Calculated properties

When a two-dimensional (2D) nanosheet of NbSn2PtS8 [P2/m, No. 10] (layer count 2) is calculated with r2SCAN+D3(BJ), the cleaving energy is 0.32 J m-2.
We ran vdW-DF3-opt2 on a two-dimensional (2D) nanosheet of Nb3S4 [P-3m1, No. 164] (layer count 2) and found that its cleaving energy is 0.41 J m-2.
We ran MACE-MPA-0+D3(BJ) (machine-learned potential) on a two-dimensional (2D) nanosheet of o-silicon diphosphide [Pnma, No. 62] (layer count 2) and found that its cleaving energy is 0.58 J m-2.
We ran r2SCAN+D3(BJ) on a sheet of Sn3Pt2S10 [C2/m] (1 layer) and found that its cleaving energy is 0.31 J m-2.
When a two-dimensional (2D) nanosheet of Ca2HgI4 [R-3m, No. 166] (1L) is calculated with SCAN+rVV10, the cleaving energy is 0.14 J m-2.
We ran r2SCAN+D3(BJ) on a sheet of ZrSnS4 [C2/m] (2 layers) and found that its cleaving energy is 0.33 J m-2.
We ran rVV10 on a sheet of HfZrSnS6 [R3] (2 layers) and found that its cleaving energy is 0.37 J m-2.
We ran rVV10 on a sheet of CaSn2Br6 [C2/m] (1 layer) and found that its cleaving energy is 0.23 J m-2.